DFT results

Mn3AuN in Pm-3m; r²SCAN; wavenumber shift per unit pressure of the highest-lying mode 7.2 cm-1/GPa; γi of the highest-frequency mode 1.78; lowest Grüneisen parameter among modes from 50 cm-1 upward 1.13; B0 148 GPa
Dy2EuS4 in Pnma; r²SCAN; wavenumber shift per unit pressure of the highest-lying mode 3.5 cm-1/GPa; γi of the highest-frequency mode 0.59; lowest Grüneisen parameter among modes from 50 cm-1 upward -0.6; B0 59 GPa
CdInPSe in R3m; r2SCAN+rVV10; wavenumber shift per unit pressure of the highest-lying mode 7.2 cm-1/GPa; γi of the highest-frequency mode 1.46; lowest Grüneisen parameter among modes from 50 cm-1 upward 0.9; B0 62 GPa
NiCaP2O7 in P-1; r2SCAN+U; wavenumber shift per unit pressure of the highest-lying mode 6.0 cm-1/GPa; γi of the highest-frequency mode 0.41; B0 81 GPa
La3Si6N11 in P4bm; r²SCAN; wavenumber shift per unit pressure of the highest-lying mode 8.7 cm-1/GPa; γi of the highest-frequency mode 1.23; lowest Grüneisen parameter among modes from 50 cm-1 upward -0.61; B0 161 GPa
ordered Sc0.25Al0.75N in Cm; r²SCAN; wavenumber shift per unit pressure of the highest-lying mode 4.8 cm-1/GPa; γi of the highest-frequency mode 1.19; lowest Grüneisen parameter among modes from 50 cm-1 upward -0.54; B0 186 GPa
AlSO5H in C2/c; r²SCAN; wavenumber shift per unit pressure of the highest-lying mode 0.7 cm-1/GPa; γi of the highest-frequency mode 0.01; lowest Grüneisen parameter among modes from 50 cm-1 upward -19.1; B0 83 GPa
V2O5 in C2/m; r2SCAN+rVV10; wavenumber shift per unit pressure of the highest-lying mode -10.1 cm-1/GPa; γi of the highest-frequency mode -0.47; lowest Grüneisen parameter among modes from 50 cm-1 upward -0.47; B0 48 GPa; vs experimental value: V2O5 (Pmmn): bulk modulus 50 GPa
silver aluminum sulfide in P3m1; r²SCAN; wavenumber shift per unit pressure of the highest-lying mode 6.1 cm-1/GPa; γi of the highest-frequency mode 1.16; lowest Grüneisen parameter among modes from 50 cm-1 upward 1.16; B0 84 GPa
AlInAg2Se4 in I-4; r2SCAN+rVV10; wavenumber shift per unit pressure of the highest-lying mode 8.2 cm-1/GPa; γi of the highest-frequency mode 1.35; lowest Grüneisen parameter among modes from 50 cm-1 upward -0.1; B0 58 GPa
GaBiO3 in P4mm; r²SCAN; wavenumber shift per unit pressure of the highest-lying mode 3.5 cm-1/GPa; γi of the highest-frequency mode 0.58; lowest Grüneisen parameter among modes from 50 cm-1 upward 0.22; B0 108 GPa
orthorhombic VCaO3 in Pnma; r2SCAN+U; wavenumber shift per unit pressure of the highest-lying mode 3.7 cm-1/GPa; γi of the highest-frequency mode 0.89; lowest Grüneisen parameter among modes from 50 cm-1 upward 0.55; B0 186 GPa
V2BaK4S8 in Ibam; r2SCAN+rVV10; wavenumber shift per unit pressure of the highest-lying mode 6.4 cm-1/GPa; γi of the highest-frequency mode 0.31; lowest Grüneisen parameter among modes from 50 cm-1 upward 0.28; B0 25 GPa
BaNi2P2O8 in R-3; r2SCAN+U; wavenumber shift per unit pressure of the highest-lying mode 6.6 cm-1/GPa; γi of the highest-frequency mode 0.40; lowest Grüneisen parameter among modes from 50 cm-1 upward 0.0; B0 71 GPa
pyrite-type iridium oxide; r²SCAN; wavenumber shift per unit pressure of the highest-lying mode 3.6 cm-1/GPa; γi of the highest-frequency mode 1.70; lowest Grüneisen parameter among modes from 50 cm-1 upward 0.75; B0 319 GPa
B2 RuV; r²SCAN; wavenumber shift per unit pressure of the highest-lying mode 2.0 cm-1/GPa; γi of the highest-frequency mode 3.30; lowest Grüneisen parameter among modes from 50 cm-1 upward 3.3; B0 247 GPa
CaO3 in Aea2; r²SCAN; wavenumber shift per unit pressure of the highest-lying mode 2.6 cm-1/GPa; γi of the highest-frequency mode 0.23; lowest Grüneisen parameter among modes from 50 cm-1 upward -1.1; B0 79 GPa
ordered In0.5Al0.5P in P-4m2; r²SCAN; wavenumber shift per unit pressure of the highest-lying mode 8.4 cm-1/GPa; γi of the highest-frequency mode 1.61; lowest Grüneisen parameter among modes from 50 cm-1 upward -1.2; B0 79 GPa
B2CS in I-42d; r²SCAN; wavenumber shift per unit pressure of the highest-lying mode 5.2 cm-1/GPa; γi of the highest-frequency mode 1.14; lowest Grüneisen parameter among modes from 50 cm-1 upward 0.55; B0 220 GPa
iron monoaluminide in P4/mmm; r²SCAN; wavenumber shift per unit pressure of the highest-lying mode 4.8 cm-1/GPa; γi of the highest-frequency mode 1.44; lowest Grüneisen parameter among modes from 50 cm-1 upward 1.44; B0 103 GPa; vs experimental value: FeAl (Pm-3m): bulk modulus 138 GPa (298 K, isothermal)
Mn2Ba2O5 in Pbam; r2SCAN+U; wavenumber shift per unit pressure of the highest-lying mode 6.6 cm-1/GPa; γi of the highest-frequency mode 1.26; lowest Grüneisen parameter among modes from 50 cm-1 upward 0.6; B0 117 GPa
hafnium pyrovanadate in Pa-3; r²SCAN; wavenumber shift per unit pressure of the highest-lying mode 9.2 cm-1/GPa; γi of the highest-frequency mode 0.69; B0 79 GPa
MgPt3O6 in Cmmm; r²SCAN; wavenumber shift per unit pressure of the highest-lying mode 4.8 cm-1/GPa; γi of the highest-frequency mode 1.38; lowest Grüneisen parameter among modes from 50 cm-1 upward 0.6; B0 211 GPa
CdAg2GeS4 in Pna21; r²SCAN; wavenumber shift per unit pressure of the highest-lying mode 6.7 cm-1/GPa; γi of the highest-frequency mode 0.99; lowest Grüneisen parameter among modes from 50 cm-1 upward 0.1; B0 58 GPa